Simulation summary

According to PET-OMAD-S (machine-learned potential), Nb1 Ru3 Ti2 (#123) has a compression modulus of 217 GPa.
According to r2SCAN+rVV10, actinium oxyiodide (AcOI) (#129) has a compression modulus of 30 GPa.